PBE+D3(BJ) predicts that ReSSe (space group P6₃mc) has a unit cell volume of 107.2 Å³ and a number of formula units Z of 2.
SevenNet-l3i5 (machine-learned potential) predicts that GdBiO₄ (space group P2₁/c) has a unit cell volume of 343.8 Å³ and a number of formula units Z of 4.
r2SCAN meta-GGA predicts that La₃Mn₂Fe₂Si₄ (space group I4̄m2) has a unit cell volume of 437.1 Å³, a number of formula units Z of 2 and a volume per atom of 19.87 Å³.
EAM (force field) gives Co₃FeNi₄ (space group Cm) a unit cell volume (Z = 2) of 177.0 Å³.
PBE+D2 predicts that zinc-blende AlN has a unit cell volume of 84.24 Å³ and a number of formula units Z of 4.
DFT (PBEsol) predicts that RhSi2 (space group Fm-3m) has a unit cell volume (Z = 4) of 178.9 Å³.
r2SCAN meta-GGA predicts that ZrGeO₄ (space group Cmmm) has a unit cell volume of 133.8 Å³ and a number of atoms in the cell of 12.
HSE06 hybrid DFT gives cotunnite-type PbBr₂ a unit cell volume (12 atoms) of 397.1 Å³ and a volume per atom of 33.09 Å³.
DFT (PBEsol) gives wurtz-stannite Ag₂HgGeS₄ (space group Pmn2₁) a unit cell volume (Z = 2) of 360.0 Å³.
r2SCAN meta-GGA gives ThP₄O₁₂ (space group P1̄) a unit cell volume of 911.9 Å³, a number of atoms in the cell of 68 and a volume per atom of 13.41 Å³.
r2SCAN+rVV10 predicts that La₈Bi₄SbTe₃ (space group R3̄m) has a unit cell volume (hexagonal axes, 48 atoms) of 1688 Å³.
r2SCAN meta-GGA gives MnPt9In2 (space group P4/mmm) a unit cell volume of 189.4 Å³, a number of formula units Z of 1 and a volume per atom of 15.78 Å³.
r2SCAN meta-GGA predicts that IrRu₃ (space group Pm3̄m) has a unit cell volume of 55.02 Å³ and a number of atoms in the cell of 4.
optB88-vdW gives BaPbSe₂ (space group R3̄m) a unit cell volume (hexagonal axes, 12 atoms) of 402.1 Å³.
r2SCAN meta-GGA gives Ni₃Pt₂Zn₄ (space group C2/m) a unit cell volume of 228.8 Å³, a number of atoms in the cell of 18 and a volume per atom of 12.71 Å³.
r2SCAN meta-GGA gives Sr4GdSn11O16 (space group P1) a unit cell volume (Z = 1) of 595.5 Å³ and a volume per atom of 18.61 Å³.
DFT (PBEsol) predicts that Y₂GeSiO₇ (space group Cm) has a unit cell volume of 296.4 Å³, a number of atoms in the cell of 22 and a volume per atom of 13.47 Å³.
r2SCAN meta-GGA gives Mg₃Al (space group Pm3̄m) a unit cell volume (4 atoms) of 82.60 Å³ and a volume per atom of 20.65 Å³.
r2SCAN meta-GGA gives Mg₂Y₃Al (space group P3̄m1) a unit cell volume (Z = 1) of 155.7 Å³.
r2SCAN meta-GGA gives LaNi₂P₂ (space group I4/mmm) a unit cell volume of 160.3 Å³, a number of formula units Z of 2 and a volume per atom of 16.03 Å³.
MS1 gives CuBC₄N₄ (space group P4̄3m) a unit cell volume (Z = 1) of 158.1 Å³ and a volume per atom of 15.81 Å³.
MACE-MPA-0 (machine-learned potential) gives CaCo₂HfO₆ (space group R32) a unit cell volume (hexagonal axes, 30 atoms) of 308.5 Å³.
r2SCAN+U predicts that Rb₄Co₂F₁₁ (space group I4mm) has a unit cell volume (Z = 2) of 592.6 Å³ and a volume per atom of 17.43 Å³.
r2SCAN meta-GGA gives Mn₂AlSbO₆ (space group R3) a unit cell volume (hexagonal axes) of 328.2 Å³ and a number of atoms in the cell of 30.
PET-MAD-S 1.6 (machine-learned potential) gives GeSiCSn (space group P3m1) a unit cell volume of 148.0 Å³ and a number of atoms in the cell of 8.
r2SCAN meta-GGA predicts that SnSiO4 (space group Pmn21) has a unit cell volume (12 atoms) of 118.5 Å³.
HSE06+D3 gives InSiTe₃ (space group R3̄) a unit cell volume (hexagonal axes) of 868.2 Å³ and a number of formula units Z of 6.
DFT (PBEsol) gives Cs2WBr6 (space group Fm-3m) a unit cell volume of 1170 Å³, a number of atoms in the cell of 36 and a volume per atom of 32.49 Å³.
HSE06 hybrid DFT predicts that K2AlH5 (space group P4/mmm) has a unit cell volume (8 atoms) of 124.2 Å³.
r2SCAN meta-GGA gives Sr₄Cu(AsO₄)₃ (space group I4̄2d) a unit cell volume (80 atoms) of 1239 Å³ and a volume per atom of 15.49 Å³.
CHGNet 0.3.0 (machine-learned potential) predicts that CdHg₅Te₆ (space group P3m1) has a unit cell volume of 441.9 Å³, a number of atoms in the cell of 12 and a volume per atom of 36.83 Å³.
r2SCAN+U+rVV10 predicts that KTl₂VCl₅ (space group Immm) has a unit cell volume of 514.6 Å³ and a number of formula units Z of 2.